{"compound": "La2Ni7P4", "space_group": "Pmn21", "method": "r2SCAN", "average QTAIM charge of La [e]": 1.54, "average QTAIM charge of Ni [e]": -0.01, "average QTAIM charge of P [e]": -0.76}